Simulation summary

HSE run on A-La2O3, substitutional Y impurity at the La site (remark: a level of Y_La(-1) may be missing) finished: magnetic moment (q = -1) = 1 μB
HSE run on monoclinic ZnGaInO4 (P2/m), N–Sn complex (N_O–Sn_Ga), ordered alloy finished: magnetic moment (q = +1) = 1 μB, magnetic moment (q = 0) = 0 μB